Computed values

Q: What does r2SCAN+rVV10 give for Ir₂La₆Te₃Se (C2/m)?
A: The energy above the convex hull is 0.0 meV atom⁻¹, the cohesive energy Ec is 5.81 eV atom⁻¹, the total density of states (TDOS) at EF is 0.48 per eV per atom, the γ_band is 13.4 mJ/(mol K²), the ρ_calc is 7.57 g/cm^3 and the formation energy per atom including spin-orbit coupling is -1.567 eV atom⁻¹.

Q: What does r2SCAN give for Hf₄CuN₃ (R3̄m)?
A: The energy above the convex hull is 85 meV atom⁻¹, the cohesive energy Ec is 6.88 eV atom⁻¹, the total density of states (TDOS) at EF is 0.25 per eV per atom, the γ_band is 4.80 mJ/(mol K²), the ρ_calc is 12.91 g/cm^3 and the formation energy per atom including spin-orbit coupling is -1.417 eV atom⁻¹.

Q: What does r2SCAN give for NiTi₆S₂ (P6̄2m)?
A: The energy above the convex hull is 33 meV atom⁻¹, the cohesive energy Ec is 5.16 eV atom⁻¹, the total density of states (TDOS) at EF is 0.46 per eV per atom, the γ_band is 9.63 mJ/(mol K²) and the ρ_calc is 5.23 g/cm^3.

Q: What does r2SCAN give for URh3B (Pm-3m)?
A: The energy above the convex hull is 12 meV atom⁻¹, the cohesive energy Ec is 6.28 eV atom⁻¹, the total density of states (TDOS) at EF is 0.77 per eV per atom, the γ_band is 9.15 mJ/(mol K²), the ρ_calc is 12.44 g/cm^3 and the formation energy per atom including spin-orbit coupling is -0.699 eV atom⁻¹.

Q: What does r2SCAN give for Ca4Ni2Ga3 (C2/m)?
A: The energy above the convex hull is 68 meV atom⁻¹, the cohesive energy Ec is 3.29 eV atom⁻¹, the total density of states (TDOS) at EF is 0.46 per eV per atom, the γ_band is 9.81 mJ/(mol K²) and the ρ_calc is 3.99 g/cm^3.

Task: estimate the r2SCAN result for Cu₅Rh (Cmmm).
Answer: energy above the convex hull 14 meV atom⁻¹, cohesive energy Ec 4.14 eV atom⁻¹, total density of states (TDOS) at EF 0.43 per eV per atom, γ_band 6.12 mJ/(mol K²) and ρ_calc 9.78 g/cm^3

Q: What does r2SCAN give for Ga₂RuMgBa (P4/mmm)?
A: The energy above the convex hull is 0.0 meV atom⁻¹, the cohesive energy Ec is 3.58 eV atom⁻¹, the total density of states (TDOS) at EF is 0.28 per eV per atom, the γ_band is 3.35 mJ/(mol K²) and the ρ_calc is 5.61 g/cm^3.

Q: What does r2SCAN give for Ga₃Mg₂Ba (Cmcm)?
A: The energy above the convex hull is 65 meV atom⁻¹, the cohesive energy Ec is 2.65 eV atom⁻¹, the total density of states (TDOS) at EF is 0.38 per eV per atom, the γ_band is 5.40 mJ/(mol K²) and the ρ_calc is 4.48 g/cm^3.

Q: What does r2SCAN give for Zr4CoPdAs2 (Pm)?
A: The energy above the convex hull is 62 meV atom⁻¹, the cohesive energy Ec is 5.55 eV atom⁻¹, the total density of states (TDOS) at EF is 0.54 per eV per atom, the γ_band is 10.24 mJ/(mol K²) and the ρ_calc is 7.66 g/cm^3.

Q: What does r2SCAN give for PbRhCeH₂ (P6₃/mmc)?
A: The energy above the convex hull is 0.0 meV atom⁻¹, the cohesive energy Ec is 3.96 eV atom⁻¹, the total density of states (TDOS) at EF is 0.66 per eV per atom, the γ_band is 7.70 mJ/(mol K²), the ρ_calc is 9.54 g/cm^3 and the formation energy per atom including spin-orbit coupling is -0.585 eV atom⁻¹.

Q: What does r2SCAN give for AgFeSrP (P4/nmm)?
A: The energy above the convex hull is 109 meV atom⁻¹, the cohesive energy Ec is 3.74 eV atom⁻¹, the total density of states (TDOS) at EF is 0.34 per eV per atom, the γ_band is 3.20 mJ/(mol K²) and the ρ_calc is 5.62 g/cm^3.

Task: estimate the r2SCAN result for Ir₅Ru (Cmmm).
Answer: energy above the convex hull 0.0 meV atom⁻¹, cohesive energy Ec 7.02 eV atom⁻¹, total density of states (TDOS) at EF 0.76 per eV per atom, γ_band 10.68 mJ/(mol K²), ρ_calc 20.89 g/cm^3 and formation energy per atom including spin-orbit coupling -0.046 eV atom⁻¹

Task: estimate the r2SCAN+rVV10 result for Sn₂SrAs₂ (R3̄m).
Answer: energy above the convex hull 0.0 meV atom⁻¹, cohesive energy Ec 3.65 eV atom⁻¹, total density of states (TDOS) at EF 0.017 per eV per atom, γ_band 0.20 mJ/(mol K²), ρ_calc 5.73 g/cm^3 and formation energy per atom including spin-orbit coupling -0.651 eV atom⁻¹

Q: What does r2SCAN+rVV10 give for LaY4Te6 (Cmcm)?
A: The energy above the convex hull is 21 meV atom⁻¹, the cohesive energy Ec is 5.01 eV atom⁻¹, the total density of states (TDOS) at EF is 0.38 per eV per atom, the γ_band is 9.8 mJ/(mol K²), the ρ_calc is 6.12 g/cm^3 and the formation energy per atom including spin-orbit coupling is -1.673 eV atom⁻¹.

Task: estimate the r2SCAN result for Ga₃Pt₂La (Cmcm).
Answer: energy above the convex hull 115 meV atom⁻¹, cohesive energy Ec 4.83 eV atom⁻¹, total density of states (TDOS) at EF 0.35 per eV per atom, γ_band 4.92 mJ/(mol K²), ρ_calc 10.89 g/cm^3 and formation energy per atom including spin-orbit coupling -0.847 eV atom⁻¹

Task: estimate the r2SCAN result for MgYLa (I4mm).
Answer: energy above the convex hull 29 meV atom⁻¹, cohesive energy Ec 3.31 eV atom⁻¹, total density of states (TDOS) at EF 0.86 per eV per atom, γ_band 6.09 mJ/(mol K²) and ρ_calc 4.38 g/cm^3